Simulation summary

Crystal  Space group  System  Functional  Zero-phonon line energy E_ZPL for capture of a hole by the defect with charge 0 [eV]  Franck-Condon shift dFC for capture of a hole by a center of charge 0 [eV]  ⟨ħω⟩ (h⁺ capture, initial q = 0) [meV]  Crossing-point barrier for nonradiative multiphonon hole capture by the center in charge state 0 [eV]  Vertical emission energy for radiative hole capture by the 0 state [eV]  PL FWHM (300 K, hole capture, initial charge 0) [eV]
orthorhombic lanthanum scandate  Pnma, no. 62  Zr-on-La substitution  r²SCAN with HSE06 band edges  5.00  1.25  54  2.82  3.75  0.69